Calculated properties

With PBEsol, we obtain for L11 NiCu [R-3m, no. 166] a unit-cell volume (hexagonal axes) of 64.43 Å³ and a number of atoms in the cell of 6. Calculations on LiAgSn2Te2F2 [P-4m2, no. 115] with LDA yield a unit-cell volume (Z = 1) of 159.8 Å³. With r²SCAN+D3, we obtain for beta-BiI [C2/m] a unit-cell volume of 654.7 Å³ and a number of formula units Z of 8. Calculations on Ba2SrMoO6 [P21/c, no. 14] with r2SCAN yield a unit-cell volume of 315.6 Å³ and a number of formula units Z of 2. Calculations on Rh4AuMg3 [I4/mmm] with PBEsol yield a unit-cell volume (32 atoms) of 471.6 Å³. Calculations on CH4N2Te [Pnma] with r²SCAN+D3(BJ) yield a unit-cell volume (Z = 4) of 436.2 Å³ and a volume per atom of 13.63 Å³. With PBE, we obtain for TmMg3 [R-3m] a unit-cell volume (hexagonal axes, 48 atoms) of 1189 Å³ and a volume per atom of 24.77 Å³. With HSEsol, we obtain for Sn2SeTe [R-3m] a unit-cell volume (hexagonal axes) of 685.1 Å³, a number of formula units Z of 6 and a volume per atom of 28.54 Å³. With revPBE+D3, we obtain for CuAl2-type diiron boride a unit-cell volume (12 atoms) of 104.2 Å³. With SCAN, we obtain for Sr2CaWO6 [P21/c, no. 14] a unit-cell volume of 274.4 Å³ and a number of formula units Z of 2. With PBE, we obtain for Ag5AuSn2 [Pmm2, no. 25] a unit-cell volume of 155.4 Å³ and a number of atoms in the cell of 8. Calculations on ScIn2AlN4 [I-4] with PBEsol yield a unit-cell volume of 219.6 Å³ and a number of atoms in the cell of 16. With r2SCAN, we obtain for Cs4Cd3 [P63/m, no. 176] a unit-cell volume (14 atoms) of 1009 Å³. With PET-OMat-S (machine-learned potential), we obtain for trirutile WV2O6 a unit-cell volume (Z = 2) of 202.3 Å³. Calculations on zinc blende SiGe with MS2 yield a unit-cell volume (8 atoms) of 171.4 Å³. With HSE06, we obtain for Sr4Cu4Sc3AlN4 [I4mm] a unit-cell volume (32 atoms) of 621.0 Å³.